formula, symmetry, case, functional, result
monoclinic BiAsTe3, Cm, -, PET-OMat-S+D3(BJ) (machine-learned potential), lowest optical phonon at the zone centre (negative if imaginary) 33.87 cm⁻¹
F-43m CdSe(110) on P3121 B2O3(01-11), -, -, r2SCAN+rVV10 with HSE06 band edges, valence offset (film less substrate) 3.71 eV; conduction offset (film less substrate) -3.42 eV
2H β-GaSe, -, Se vacancy (V_Se), DD-RSH-CAM, transition level above valence band (0/-1) 1.46 eV; transition level below conduction band (0/-1) 0.73 eV; transition level above valence band (-1/-2) 1.89 eV; transition level below conduction band (-1/-2) 0.31 eV
orthorhombic BaSi2, Pnma, -, r2SCAN, electronic permittivity 10.3; ionic permittivity 6.96; refractive index 3.21; birefringence 0.053; reflectance below the gap 0.276; electronic polarisability 16.0 Å³ per formula unit